According to PET-OMat-S (machine-learned potential), Zr$_4$C$_2$SbP (space group P$\bar{6}$m2, hexagonal) has a volume of the conventional unit cell (Z = 1) of 135.3 Å³ and a volume per atom of 16.91 Å³.
According to r²SCAN, PdGa$_2$ (space group I4/mcm, tetragonal) has a conventional cell volume (Z = 4) of 196.2 Å³.